Calculated properties

PBEsol run on tetragonal BiAsSe₄ (I4₁/a, #88) finished: unit-cell volume = 622.0 Å³, number of atoms in the cell = 24
PBEsol run on Rh4PAs (R-3m) finished: unit-cell volume (hexagonal axes) = 260.9 Å³, number of formula units Z = 3, volume per atom = 14.49 Å³
PBE run on diamond cubic Sn finished: unit-cell volume (8 atoms) = 294.9 Å³
r2SCAN run on rhombohedral RaMg₂(AsO₄)₂ (R-3, #148) finished: unit-cell volume (hexagonal axes) = 527.3 Å³, number of formula units Z = 3
r2SCAN0 run on monoclinic Ga₂O₃ finished: unit-cell volume = 205.6 Å³, number of atoms in the cell = 20
PBEsol run on Ni2AgCuSn4 (P2/m) finished: unit-cell volume (Z = 1) = 147.3 Å³, volume per atom = 18.41 Å³
r2SCAN run on trigonal Eu₂MgH₆ (P-3m1, #164) finished: unit-cell volume = 102.1 Å³, number of formula units Z = 1
PET-OMat-S+D3(BJ) (machine-learned potential) run on orthorhombic H₃GaNF₃ (Aem2, #39) finished: unit-cell volume (Z = 4) = 295.0 Å³
MACE-MPA-0 (machine-learned potential) run on trigonal Ba₄B₂O₆BrCl (P3m1, #156) finished: unit-cell volume = 297.8 Å³, number of atoms in the cell = 14, volume per atom = 21.27 Å³
LDA run on cubic Rb₂AgIrF₆ (Fm-3m, #225) finished: unit-cell volume (Z = 4) = 621.6 Å³
r2SCAN run on rhombohedral Y₈ZnSe₄S₃ (R-3m, #166) finished: unit-cell volume (hexagonal axes) = 1107 Å³, number of atoms in the cell = 48
r2SCAN run on monoclinic CaBiSe₃ (C2/m, #12) finished: unit-cell volume = 627.4 Å³, number of atoms in the cell = 20
r2SCAN run on TiNb2Al (P42/mmc) finished: unit-cell volume = 137.3 Å³, number of atoms in the cell = 8
HISS run on rhombohedral WV₂TaC₄ (R3m, #160) finished: unit-cell volume (hexagonal axes, 24 atoms) = 229.7 Å³
SevenNet-0 (machine-learned potential) run on tetragonal Pb₂PdHgO₄ (P4/mmm, #123) finished: unit-cell volume (8 atoms) = 151.2 Å³, volume per atom = 18.90 Å³
vdW-DF2 run on monoclinic Sn₃SiO₈ (C2, #5) finished: unit-cell volume = 532.8 Å³, number of formula units Z = 2, volume per atom = 22.20 Å³
AM05 run on orthorhombic Ta₂WMn (Pmma, #51) finished: unit-cell volume (Z = 2) = 121.9 Å³
r2SCAN run on Ni2Be17 (R-3m) finished: unit-cell volume (hexagonal axes) = 469.7 Å³, number of atoms in the cell = 57, volume per atom = 8.240 Å³
r2SCAN run on SrInSi (P63/mmc) finished: unit-cell volume (Z = 4) = 331.0 Å³
PBE run on tetragonal CsLa₄Sb₂ (P4/mmm, #123) finished: unit-cell volume = 286.4 Å³, number of formula units Z = 1, volume per atom = 40.92 Å³
MACE-MPA-0 (machine-learned potential) run on Sn4Bi2P (R-3m) finished: unit-cell volume (hexagonal axes) = 616.0 Å³, number of formula units Z = 3
r2SCAN+rVV10 run on cubic CaZn₄S₅ (P2₁3, #198) finished: unit-cell volume = 799.2 Å³, number of formula units Z = 4, volume per atom = 19.98 Å³
SevenNet-0 (machine-learned potential) run on rock salt BaO finished: unit-cell volume = 176.2 Å³, number of atoms in the cell = 8
LAK run on Li2PbS2Se (Cmc21) finished: unit-cell volume (24 atoms) = 596.5 Å³, volume per atom = 24.85 Å³
r2SCAN run on cubic SrSnO3 (Pm-3m) finished: unit-cell volume = 66.92 Å³, number of atoms in the cell = 5
PBE run on orthorhombic InGaAsSb (Pmm2, #25) finished: unit-cell volume (4 atoms) = 119.4 Å³
HSE06+D3 run on monoclinic Cu₂ZnIn₂S₅ (Cm, #8) finished: unit-cell volume = 407.2 Å³, number of atoms in the cell = 20
r2SCAN+rVV10 run on trigonal Hf₂SSe₃ (P3m1, #156) finished: unit-cell volume = 146.7 Å³, number of formula units Z = 1
PBE run on NiAs-type MgTe (P63/mmc) finished: unit-cell volume = 106.7 Å³, number of atoms in the cell = 4
PBEsol run on rhombohedral NiPt (R-3m, #166) finished: unit-cell volume (hexagonal axes, Z = 6) = 156.6 Å³
r2SCAN run on Mg3ZnO4 (P3m1) finished: unit-cell volume (8 atoms) = 94.59 Å³
LDA run on rutile PbO₂ finished: unit-cell volume = 82.62 Å³, number of formula units Z = 2